Computed values

Within MACE-MPA-0 (machine-learned potential), PdPt5B2 (Immm) is found to have a unit cell volume of 220.1 Å³ and a number of formula units Z of 2. Within r²SCAN, MnRuRh4 (P4/mmm) is found to have a unit cell volume of 81.60 Å³, a number of formula units Z of 1 and a volume per atom of 13.60 Å³. CaZn2Ga2N4 (Cm) was studied in PBEsol+D3, where its unit cell volume equals 215.3 Å³ and its number of formula units Z equals 2. Within vdW-DF-cx, beta-SrCN2 is found to have a unit cell volume (hexagonal axes) of 203.9 Å³ and a number of atoms in the cell of 12. Within r²SCAN, CaYB4 (P6/mmm) is found to have a unit cell volume (Z = 1) of 73.40 Å³. TiMoCo6 (P4/mmm) was studied in GGA-PBEsol, where its unit cell volume equals 88.56 Å³ and its number of atoms in the cell equals 8. Cd4SnO5 (I4) was studied in SOGGA, where its unit cell volume equals 268.2 Å³ and its number of atoms in the cell equals 20. PbPa2O6 (P-31m) was studied in r2SCANh, where its unit cell volume (Z = 1) equals 153.5 Å³ and its volume per atom equals 17.06 Å³.